First-principles data

Compound  Symmetry  Method  Result
V4Sn2CN  No. 164  DFT (r2SCAN)  mean Bader charge (V) 1.22 e; mean Bader charge (Sn) -0.62 e; mean Bader charge (C) -1.85 e; mean Bader charge (N) -1.78 e
Ba2Au3Ga4Ge  No. 115  DFT (r2SCAN)  mean Bader charge (Ba) 1.30 e; mean Bader charge (Au) -1.07 e; mean Bader charge (Ga) 0.26 e; mean Bader charge (Ge) -0.44 e